Computed values

compound, functional, remark, computed bandgap with tail states [eV]
"a-TaSiYON (14.2 at.% Ta, 12.4 at.% Si, 8.9 at.% Y, 45.8 at.% O and 18.7 at.% N)", DFT-HSE06, a learned potential made the glass, 3.665
"a-SiScSrTaON (20.4 at.% Si, 10.6 at.% Sc, 7.3 at.% Sr, 2.4 at.% Ta, 37.3 at.% O and 21.9 at.% N)", DFT-HSE06, a learned potential made the glass, 4.098